We ran DFT (r2SCAN) on La12Cu10O31 [C2] and found that its lanthanum 5d density of states at the Fermi energy per eV per lanthanum atom is 0.011, its lanthanum 4f density of states at the Fermi energy per eV per lanthanum atom is 0.007, its copper 3d density of states at the Fermi energy per eV per copper atom is 0.22 and its oxygen 2p density of states at the Fermi energy per eV per oxygen atom is 0.11. We ran r²SCAN+rVV10 on SiO₂ (100) [P4₁2₁2] grown on LiF (100) [Fm-3m] and found that its shortest distance across the interface is 1.65 angstrom. When trigonal ZnCd₅S₂Se₄ [P31m, no. 157] is calculated with Stillinger-Weber (force field), the lowest optical phonon frequency at Γ (imaginary shown as negative) is 80.73 cm-1. We ran hybrid DFT (HSE06) on MgZnTe2 [I-42d] and found that its high-frequency dielectric constant ε∞ is 6.03, its RI is 2.46, its Δn is 0.011, its below-gap reflectance is 0.178 and its electronic part of the polarisability (αel) is 18.4 Å³ per formula unit. We ran DFT (r2SCAN) on monoclinic Cr₃KS₅ [C2/m, no. 12] (600 K) and found that its median heat-carrier speed in the least thermally conductive direction is 1.6 km s⁻¹ and its median heat-carrier lifetime in the least thermally conductive direction is 8.3 ps. When cubic AgCu₂Ir [Fm-3m, no. 225] is calculated with DFT (r2SCAN), the net spin moment is 0.00 μB/atom. We ran DFT (r2SCAN) on trigonal Pd₂NaTe₃ [P-3m1, no. 164] and found that its formation energy per atom is -0.54 eV/atom. We ran DFT (r2SCAN) on the (0001) rhombohedral ZnBa₂TeO₆ surface [R-3m, no. 166] (terminated by a half layer of Zn over Ba, from the bulk band edges) and found that its surface ionization potential (IP) is 4.91 eV. We ran HSEsol on FeCo2Ni2 [R3m] (-0.75% biaxial strain in the (0001) plane) (remark: doubtful: the run may have ended in a false, metastable or unconverged electronic or spin state) and found that its density of states within about 0.2 eV of the Fermi energy is 0.464 states/eV per atom, its spin polarization near EF is -57.82 % and its largest atomic spin magnetic moment is 3.047 μB. We ran DFT-PBEsol on La2NiGa10 [I4/mmm] (+3% biaxial strain in the (100) plane) (remark: doubtful) and found that its strain energy Es is 10.77 meV/atom. We ran DFT (r2SCAN) on Hf3NiAl3Ge2 [P-62m] and found that its atomic volume is 16.4 A^3/atom. We ran DFT (r2SCAN) on orthorhombic Rh₂Ti₃Si₃ [Cmcm, no. 63] and found that its colour parameter L* is 78, its CIELAB red-green coordinate a* is -2, its CIELAB yellow-blue coordinate b* is 4 and its metric chroma C*ab is 5. We ran DFT (r2SCAN) on orthorhombic Pd₅RhSc₆ [Cmmm, no. 65] and found that its shortest Sc–Rh bond length is 2.81 angstrom and its shortest Sc–Pd bond length is 2.83 angstrom. We ran hybrid DFT (HSE06) on W on the Nb site in ferroelectric NbLiO₃ [R3c, no. 161] and found that its E(0/+1) - E_VBM is 4.17 eV and its E_CBM - E(0/+1) is 0.95 eV. We ran BEEF-vdW on MgPb3S4 [R-3m] and found that its CBM effective mass is 0.29 m0. When CeRhAs [Pnma] is calculated with DFT (r2SCAN), the electron DOS mass mde is 8.7 m0, the effective DOS Nc (T = 300 K) is 6.5e+20 cm⁻³, the ΔE to next CB (same spin) is 0.00 eV, the hole effective mass is 2.1 m0, the hole density-of-states effective mass is 3.7 m0 and the effective valence band density of states (300 K) is 1.8e+20 cm⁻³. When monoclinic C₂H₅ClN₄ [P2₁/c, no. 14] is calculated with r²SCAN+rVV10, the electron DOS mass mde is 11 m0, the effective DOS Nc (T = 300 K) is 8.6e+20 cm⁻³, the energy difference between the first and second conduction bands is 0.00 eV, the hole effective mass is 5.0 m0, the hole density-of-states effective mass is 8.3 m0 and the effective valence band density of states (300 K) is 6e+20 cm⁻³. We ran r²SCAN+rVV10 on YOF (0001) [R-3m] grown on graphene (remark: an idealized interface; this method failed its lab check) and found that its relaxed-ion inverse interface capacitance is 10.4 m²/F and its added EOT (electronic + ionic response) is 3.6 angstrom. We ran DFT (r2SCAN) on FeAl2Ge [P21/m] and found that its atomic volume is 14.3 A^3/atom. We ran a dielectric-dependent hybrid + SOC on the interface of Y₀.₅Bi₀.₅ScO₃ with CaHf₀.₂₅Ti₀.₇₅O₃, coherently strained to (001)-oriented NaTaO₃ and found that its ΔEv (Y₀.₅Bi₀.₅ScO₃ relative to CaHf₀.₂₅Ti₀.₇₅O₃) is 1.164 eV, its theoretical band gap of Y₀.₅Bi₀.₅ScO₃ is 4.143 eV and its theoretical band gap of CaHf₀.₂₅Ti₀.₇₅O₃ is 4.071 eV. When tetragonal Pt₈Zr [I4/mmm, no. 139] is calculated with DFT (r2SCAN), the formation energy per atom is -0.54 eV/atom. When Ni on the Te site in monoclinic CaTe₂O₅ [P2₁/c, no. 14] (site 4e, (x, y, z) = (0.35, 0.14, 0.49), μ limit with the lowest defect E_form) is calculated with r²SCAN with HSE06 band edges, the formation energy (EF = Eg/2) is 1.69 eV. When 1T-TiS2 [P-3m1] (+2% uniaxial strain along [11-20]) is calculated with r²SCAN+D3(BJ) (remark: doubtful: the gap is so narrow that the bands may be crossed or inverted), the theoretical minimum direct band gap is 0.509 eV. When a TiAl (110) [P4/mmm]/MgO (100) [Fm-3m] Schottky contact is calculated with r²SCAN+rVV10 with HSE06 band edges (remark: this method failed a lab check: a barrier's change between two metals on one substrate), the ΦBn is 2.79 eV and the ΦBp is 3.90 eV.